Calculated properties

## InSb in I41/amd
SOGGA results
volume of the conventional unit cell: 204.7 Å³
number of formula units Z: 4